{"compound": "tetragonal Si4Zr5", "space_group": "P4_12_12", "method": "isotropic Eliashberg theory in r2SCAN", "superconducting temperature by isotropic Eliashberg theory [K]": 0.2}
{"compound": "tetragonal NbTa2W", "space_group": "P4/mmm", "method": "r²SCAN", "elastic constant (C11) [GPa]": 305, "elastic constant (C12) [GPa]": 187, "elastic constant (C13) [GPa]": 167, "elastic constant (C33) [GPa]": 300, "elastic constant (C44) [GPa]": 47.2, "elastic constant (C66) [GPa]": 36.8}
{"compound": "Hf3S3Se2Te", "space_group": "P3m1", "method": "optPBE-vdW", "formation energy [eV/atom]": -1.47}
{"compound": "monoclinic Cs2Pr2Se6Zr", "space_group": "C2/m", "method": "r2SCAN+rVV10", "electron mass (along b) [m_e]": 0.39, "electron mass (at 22° from the normal to the bc plane) [m_e]": 0.86, "electron mass (at 11° from [10−1]) [m_e]": 2.0}
{"compound": "BaFeCr2O8", "space_group": "C2/m", "method": "r2SCAN+U", "bulk over shear modulus": 1.88, "longitudinal sound speed [km/s]": 4.50, "transverse sound speed [km/s]": 2.51, "mean sound speed [km/s]": 2.79, "Debye temperature [K]": 336, "minimum lattice thermal conductivity [W/(m K)]": 0.86}
{"compound": "monoclinic As2HfO8Ra", "space_group": "C2/m", "method": "r²SCAN", "distance to the next valence band [eV]": 0.01}
{"compound": "PbSnSSe", "space_group": "Pmm2", "method": "PET-OMAD-S (machine-learned potential)", "bulk modulus [GPa]": 42}
{"compound": "tetragonal AgAlS4Si", "space_group": "I-4", "system": "(001)-plane biaxial strain: +1%, cell clamped out of plane", "method": "r2SCAN+D4", "lowest optical phonon at the zone centre (negative if imaginary) [cm⁻¹]": 65.16, "mean electronic relative permittivity": 4.942, "long-wavelength refractive index (mean over directions)": 2.223, "birefringence (extraordinary less ordinary index)": -0.017}
{"compound": "tetragonal NbNi15Sb4", "space_group": "P4/mmm", "method": "r²SCAN", "remark": "the magnetic order is undecided", "net magnetic moment [μB/atom]": 0.11}
{"compound": "tetragonal GeK2MgSe4", "space_group": "I-42m", "system": "biaxially strained by +1.2% in the (110) plane", "method": "r²SCAN", "static dielectric constant": 8.1}
{"compound": "a-Si6As27Te49S18 (at.%)", "method": "r2SCAN+rVV10", "remark": "a learned potential made the glass; this method failed its lab check; its conductivities tend to be low", "Allen-Feldman thermal conductivity (100 K) [W/(m K)]": 0.124, "Allen-Feldman thermal conductivity (150 K) [W/(m K)]": 0.130, "Allen-Feldman thermal conductivity (200 K) [W/(m K)]": 0.132, "Allen-Feldman thermal conductivity (250 K) [W/(m K)]": 0.133, "Allen-Feldman thermal conductivity (400 K) [W/(m K)]": 0.134, "Allen-Feldman thermal conductivity (500 K) [W/(m K)]": 0.135}
{"compound": "CaCePt4", "space_group": "F-43m", "method": "r²SCAN", "states at the Fermi level per eV per atom of its element (Ca 3d)": 0.22, "states at the Fermi level per eV per atom of its element (Ce 5d)": 0.72, "states at the Fermi level per eV per atom of its element (Ce 4f)": 2.02, "states at the Fermi level per eV per atom of its element (Pt 5d)": 0.49}
{"compound": "tetragonal Al2CrFe2Mn2W", "space_group": "P-4m2", "method": "r²SCAN", "states at Fermi level with spin-orbit coupling [per eV per atom]": 0.83, "cohesive energy with spin-orbit coupling [eV/atom]": 4.30}
{"compound": "monoclinic Ga2I8Sn", "space_group": "C2/m", "method": "r2SCAN+rVV10", "net magnetic moment [μB/atom]": 0.00}
{"compound": "Cd6HgS6Se", "space_group": "R3m", "method": "PET-OMat-S (machine-learned potential)", "elastic constant C44 [GPa]": 14.90, "Poisson's ratio (Hill average)": 0.349, "longitudinal speed of sound in a polycrystal [km/s]": 3.820, "transverse speed of sound in a polycrystal [km/s]": 1.841, "elastic Debye temperature [K]": 206.0}
{"compound": "monoclinic ordered Mg0.5Zn0.5Se", "space_group": "Cm", "system": "antisite Se on the Zn sublattice (SeZn), 2a (0.75, 0, 0.25)", "method": "r2SCAN+rVV10 with HSE06 band edges", "remark": "further charges may be stable", "unpaired electrons (charge +2)": 0.00, "unpaired electrons (charge +1)": 1, "unpaired electrons (charge 0)": 0.00, "unpaired electrons (charge -2)": 0.00}